First-principles data

Crystal, Space group, System, Theory, Remark, Result
ReIr, "P-6m2, #187", -, "the Boltzmann equation for a metal (on r2SCAN's electron-phonon coupling, with PBEsol's spin-orbit correction)", -, "electron λ_mfp (300 K, r2SCAN, any SOC correction applied) 6.8 nm; phonon-limited electrical resistivity at 300 K (r2SCAN, including any spin-orbit correction) 10.03 μΩ-cm; 300 K resistivity of 8-nm-wide square nanowires from r2SCAN, corrected for spin-orbit interaction where applicable 13.1 μΩ-cm; Drude relaxation time at 300 K (r2SCAN, with any spin-orbit correction) 9.1 fs; resistivity anisotropy ρ_max/ρ_min 1.14; intrinsic (phonon-limited) resistivity along the easy transport direction at 300 K 9.18 μΩ-cm"
Hf2NiPd3Al2, "P3m1, #156", -, DFT (r2SCAN), -, Al 3p orbital occupancy per atom 2.4; centroid of the occupied Al 3p PDOS (E_F = 0) -3.05 eV
"a-O-Te (33.3 at.% Te, balance O)", -, "substitutional tungsten on the tellurium site, mean over sites, Fermi level at the valence band's top, against bcc W and trigonal Te", DFT (r2SCAN), the same calculation in HSE06 failed its lab check; a learned potential made the glass, defect formation energy (q = +2) -7.43 eV; defect formation energy (q = +1) -5.06 eV; defect formation energy (q = 0) -3.58 eV; defect formation energy (q = -1) -1.31 eV
Y3Sn3Ge, "Cmcm, #63", -, DFT-PBEsol, doubtful: the cell and its end members may not have kept one structure, "E_mix (ref. Y3Ge4 and Y3Sn4, both Cmcm) 39.31 meV per atom"
C15H15FN4O4, P-1, -, r2SCAN+rVV10, -, EFG tensor eigenvalue V_zz for F 27.1 ×10²¹ V/m²; EFG asymmetry parameter η at the F site 0.17
SrZrNi10, "Pmmm, #47", -, DFT (r2SCAN), -, Sr 4d contribution to N(E_F) in states per eV per Sr atom 0.22; Zr 4d contribution to N(E_F) in states per eV per Zr atom 0.48; Ni 3d contribution to N(E_F) in states per eV per Ni atom 0.72
Ca3Ag11, Immm, -, DFT (r2SCAN), -, interband ε_2 at 3 eV 2.5; interband ε_2 at 5 eV 4.0
LaAlO3/LaAl0.75Y0.25O3 on LaAlO3(001), -, -, a dielectric-dependent hybrid + spin-orbit coupling, -, valence band offset (first layer relative to the second layer) -0.242 eV; calculated energy gap of the first layer 5.68 eV; calculated energy gap of the second layer 5.79 eV
zinc-blende InP, F-43m, "Ba on In's site, in the growth that favours it most", r2SCAN+rVV10 with HSE06 band edges, -, formation energy for E_F in the middle of the band gap 2.98 eV
Na2BaMg(PO4)2(10-10) surface, "P-3, #147", terminated by O over NaPO, DFT (r2SCAN), -, occupied surface-state energy referenced to the valence band top 0.95 eV; onset of empty surface states below the bulk CB edge 1.04 eV; mean in-plane tensile surface stress 0.7 N/m
film of NbP(101) on VFeSb(110), -, -, r2SCAN+rVV10, -, shortest film–substrate distance 2.17 angstrom; potential step due to the interface dipole 0.40 eV
NaS2, "I-42d, #122", -, DFT (r2SCAN), -, average atomic basin volume of sodium from Bader analysis 9.9 Å3; average atomic basin volume of sulfur from Bader analysis 28.9 Å3
a-Ta0.8Bi0.2O2.3, -, -, r2SCAN+rVV10, a learned potential made the glass, volumetric mass density 7.81 g/cm³
α-AgGaO2, "R-3m, #166", silver-on-gallium antisite defect, hybrid DFT (HSE06), -, free-to-bound emission linewidth at 300 K (hole capture in charge state -1) 0.50 eV
HfZrW2V4Ge4, "I4mm, #107", -, SCAN, -, volume 15 Å3/atom
TeO3, "Pnna, #52", conduction electrons, r2SCAN + spin-orbit coupling, -, peak thermoelectric power factor per relaxation time at 300 K 2.7 ×10¹⁰ W/(m K² s); peak thermoelectric power factor per relaxation time at 600 K 7.4 ×10¹⁰ W/(m K² s); peak thermoelectric power factor per relaxation time at 900 K 13 ×10¹⁰ W/(m K² s)
Mn3Te4, "C2/m, #12", -, DFT (r2SCAN), -, log-log slope of magnetic moment versus volume 0.36; K 45.9 GPa
Sr3Ge2Si2, "Immm, #71", -, DFT (r2SCAN), -, plasma frequency 3.24 eV; rms electron group velocity at E_F 4.63 ×10⁵ m/s; interconnect figure of merit ρλ 23.4 ×10⁻¹⁶ Ω m²; minimum plasma frequency 2.21 eV; max. plasma freq. 4.64 eV; ρ × λ (best axis) 12.6 ×10⁻¹⁶ Ω m²
Rb5Np2O8(O2)2, "C2/m, #12", -, DFT (r2SCAN), -, total spin moment (SOC included) 0.27 μB per formula unit
ZnGa8Al5, "I-4, #82", -, DFT (r2SCAN), -, volume 18 Å3/atom
W2ReS3Se3, "Cm, #8", -, HSE06+D3(BJ), -, density of states within about 0.2 eV of the Fermi energy 0.313 states/eV per atom
"F-43m AlSb(110) on P-4m2 CdZnTe2(100) [zincblende (110)], fit 2", -, -, r2SCAN+rVV10 with HSE06 band edges, not checked against measurements, valence band offset (film relative to the substrate) 0.29 eV; conduction band offset (film relative to the substrate) 0.32 eV
TlPbCuGeO4, P21/c, temperature: 300, hybrid DFT (HSE06), -, "lattice thermal conductivity along the most conductive direction at 300 K from the Boltzmann transport equation with HSE06 0.59 W m-1 K-1; Tr(κ_L)/3 of the isotope-pure crystal at 300 K from the phonon Boltzmann equation with HSE06 0.42 W m-1 K-1; τ_4ph⁻¹/τ_tot⁻¹ for heat-carrying phonons at T = 300 K (HSE06, Boltzmann equation) 32.0 %; mean free path above which phonons carry half of the heat at 300 K (Boltzmann transport, HSE06) 3.2 nm; a-axis lattice thermal conductivity at 300 K (BTE, HSE06) 0.48 W m-1 K-1; HSE06-BTE κ_l ∥ b at 300 K 0.41 W m-1 K-1"
Li6Br2ICl3, "P1, #1", -, DFT (r2SCAN), -, average electron effective mass 0.45 m₀